Calculated properties

According to DFT-PBEsol, NaInSe2 (R-3m) has a volume of the unit cell (hexagonal axes, Z = 3) of 285.8 Å³. At the DFT-PBEsol level, hexagonal Sc₂Co (P6₂22, No. 180) shows a cell volume of 319.5 Å³, a number of atoms in the cell of 18 and a volume per atom of 17.75 Å³. According to WC, orthorhombic NbW (Cmmm, No. 65) has a unit-cell volume of 66.33 Å³ and a number of formula units Z of 2. According to PET-OMat-S (machine-learned potential), tetragonal CoIr (P4/mmm, No. 123) has a cell volume V (2 atoms) of 25.23 Å³.